r²SCAN+rVV10 shifted to the HSE06 gap gives Fr2IF in P4/nmm an onset of direct absorption at 1 per μm of 4.72 eV, a computed onset above band gap of 0.06 eV, an onset of direct absorption at 10 per μm of 5.41 eV, a direct absorption at 589 nm of 0.00 per μm and an efficiency of an ideal solar cell 0.5 μm thick by direct absorption of 0.0 %.
r²SCAN+rVV10 gives FeCo2NiN in P4/mmm a volume of 10.2 Å³/atom.
r²SCAN+rVV10 predicts that PuBr$_5$Cl in Cm has a states at the Fermi level per eV per atom of its element (Pu 6d) of 0.015, a states at the Fermi level per eV per atom of its element (Pu 5f) of 0.24, a states at the Fermi level per eV per atom of its element (Br 4p) of 0.23 and a states at the Fermi level per eV per atom of its element (Cl 3p) of 0.071.
r²SCAN+rVV10 gives Ia-3 La2O3(110) on Pm-3m BaZrO3(110) a work of separation of 1.90 J/m², a shortest distance across of 2.06 Å and an interface dipole of -1.77 eV.
r²SCAN+rVV10 gives Be$_2$ClF$_7$ in Cc a bulk modulus of 17 GPa.
r²SCAN with HSE06 band edges predicts that F on O's site in SrCu2O4 in I41/a has a unpaired electrons (charge +1) of 0.00 and a unpaired electrons (charge 0) of 1.
r2SCAN predicts that MgPdAg in Cm has a mean Bader basin volume (Mg) of 5.8 Å³, a mean Bader basin volume (Pd) of 23.0 Å³ and a mean Bader basin volume (Ag) of 20.0 Å³.
PET-OMat-S (machine-learned potential) gives CaYCuZn in F-43m a bulk modulus of 49 GPa.
r2SCAN gives AlHf$_4$N$_3$ in P6$_3$/mmc an electrons per atom (filled shells, Al 3p) of 2.2, a band centre from the Fermi level (filled shells, Al 3p) of -2.98 eV, an electrons per atom (filled shells, Hf 5d) of 2.6, a band centre from the Fermi level (filled shells, Hf 5d) of -3.94 eV, an electrons per atom (filled shells, N 2p) of 4.1 and a band centre from the Fermi level (filled shells, N 2p) of -6.10 eV.
r2SCAN predicts that BaCaZn$_2$ in Amm2 has an interband ε2 (3 eV) of 5.4 and an interband ε2 (5 eV) of 2.9.
r2SCAN predicts that IrSi$_3$P$_2$ in P1 has a powder d of 57.8 pm/V, a largest d with pump and harmonic polarised alike of 125 pm/V and a Miller ratio of 0.020 pm/V.
r2SCAN predicts that BaMgAuGa$_2$ in Imm2 has a quadrupole coupling size (Mg) of 0.731 MHz and a highest NQR line (Mg) of 0.216 MHz.